Computed values

formula & space group & system & functional & result \\
\hline
Rb2BiCo3F12 & C2/m, No. 12 & - & r2SCAN+U & Curie temperature 75 K; mean field temperature 202 K; Curie Weiss temperature -236 K; magnon bandwidth 40 meV; spin wave stiffness 138 meV Å²; exchange stiffness 0.39 pJ/m \\
Ni3Te2 & C2/m, No. 12 & - & r2SCAN+rVV10 & colour CIELAB (L*) 70; colour CIELAB (a*) 2; colour CIELAB (b*) 4; colour CIELAB (C*) 5 \\
ordered CuGa0.5Al0.5Se2 & I-4, No. 82 & calculated at 600 K & r2SCAN & frequency below which heat is carried in 100 nm grains (50%) 42 cm-1; frequency below which heat is carried in 100 nm grains (90%) 87 cm-1 \\
Mg6Rh2Ir & P-3m1 & - & r2SCAN & states at Fermi level with spin-orbit coupling 0.33 per eV per atom; cohesive energy with spin-orbit coupling 3.35 eV/atom \\
SrCo2(PO4)2 & P-1, No. 2 & neutral vacant phosphorus site, 2i, frac. coords. 0.11 0.78 0.69, μ_P at the P-rich limit & r2SCAN+U & unrelaxed formation energy 15.94 eV; change of net moment 1 μB \\
RbFeInCl6 & C2 & - & r2SCAN+U+rVV10 shifted to the HSE06 gap & onset of direct absorption at 1 per μm 3.56 eV; calculated onset above band gap 0.06 eV; onset of direct absorption at 10 per μm 5.30 eV; direct absorption at 589 nm 0.00 per μm; efficiency of an ideal solar cell 0.5 μm thick by direct absorption 0.6 % \\
BaAuZn2Ga & Imm2, No. 44 & - & r2SCAN & permittivity at 633 nm (ε1) -14; permittivity at 633 nm (ε2) 17 \\
Ti2Pd8P & Immm, No. 71 & - & r2SCAN & field gradient Vzz (Ti) -2.78 ×10²¹ V/m²; field gradient's asymmetry (Ti) 0.46; quadrupole coupling size (Ti) 16.6 MHz; highest NQR line (Ti) 3.48 MHz; field gradient Vzz (P) 4.91 ×10²¹ V/m²; field gradient's asymmetry (P) 0.61 \\
NpCCl & C2/m, No. 12 & - & r2SCAN+rVV10 & mean Bader basin volume (Np) 19.6 Å³; mean Bader basin volume (C) 12.1 Å³; mean Bader basin volume (Cl) 29.8 Å³ \\
layered LiNbO2 & - & uniaxial strain ε = +3% along [1-100] & r2SCAN & hole mass (harmonic mean over directions) 0.633 m_e; energy relative to the unstrained cell 10.25 meV/atom; uniaxial stress, positive in tension 11.42 GPa \\
BaSrCa2Cl8 & P2/m & - & r2SCAN+rVV10 & electron density of states mass 0.64 m_e; effective density of conduction states at 300 K 1.3e+19 per cm³; distance to the next conduction band 0.25 eV; hole mass 5.1 m_e; hole density of states mass 5.1 m_e; effective density of valence states at 300 K 2.9e+20 per cm³ \\
ordered Cs0.5Li0.5AgBr2 & I222, No. 23 & - & r2SCAN+rVV10 & energy above hull 38 meV/atom; cohesive energy 2.96 eV/atom; density 4.59 g/cm³ \\